crystal; symmetry; functional; conventional cell volume (Z = 1) [Å³]
SrB6; Pm-3m, cubic; BEEF-vdW; 73.99